| Compound | Symmetry | Method | Result |
|---|---|---|---|
| In2SeS | P-3m1, No. 164 | CHGNet 0.3.0+D3(BJ) (machine-learned potential) | unit-cell volume 221.7 Å³; number of atoms in the cell 8 |
| TiCo2P2 | P-3m1, No. 164 | r2SCAN+rVV10 | cell volume V (Z = 1) 63.63 Å³ |
| Y2PdCu4Ga3 | P-4m2, No. 115 | DFT-r2SCAN | unit cell volume 168.5 Å³; number of formula units Z 1 |
| CoNi2Be3 | P-3m1, No. 164 | r2SCAN+rVV10 | unit cell volume (Z = 1) 51.06 Å³ |
| Li4CuZnO4 | Pmm2, No. 25 | DFT-r2SCAN | cell volume V 190.0 Å³; number of formula units Z 2; volume per atom 9.500 Å³ |
| Li3FeV(P2O7)2 | P1, No. 1 | r2SCAN+U | conventional cell volume 267.9 Å³; number of formula units Z 1 |
| Ti3PbO | Cmcm, No. 63 | revTPSS | unit cell volume 305.0 Å³; number of formula units Z 4; volume per atom 15.25 Å³ |
| SrMg2Au | Cmcm, No. 63 | DFT-r2SCAN | unit-cell volume (Z = 4) 418.7 Å³ |